First-principles data

formula & symmetry & case & theory & remark & surface energy σ [J/m2] \\
\hline
tetragonal As1 B1 Si2(114) slab & I-42d & - & r²SCAN+rVV10 & may be polar & 1.74 \\
In5PAs2Sb2 & I-4m2 & (100) surface, 6.6 Å film & GGA-PBEsol & - & 0.53 \\
rhombohedral Mn1 Ta2 V3(21-31) slab & R-3m & spin polarisation off & r²SCAN & - & 3.40 \\
orthorhombic Li2 Mn2 O12 S3(100) slab & Pbcn & - & r²SCAN+U & - & 0.29 \\
tetragonal Cr1 Ga5 Ti2(001) slab & P4/mmm & - & r²SCAN & - & 1.45 \\
HgCdTe2 & Pbam & (601) surface & r²SCAN+rVV10 & - & 0.28 \\
cubic Cu1 Hf4 Ru1(110) slab & F-43m & - & r²SCAN & - & 2.06 \\
BaNb2O6 & Pmma & (001) surface, ending in 2 O over Nb2O2 & r²SCAN & - & 0.97 \\